Simulation summary

Ba3PdBi [P21/m]
functional: r2SCAN+rVV10
electron occupation of the 6p subshell per bismuth atom: 4.9
Bi 6p-band center vs. EF (occupied states): -1.81 eV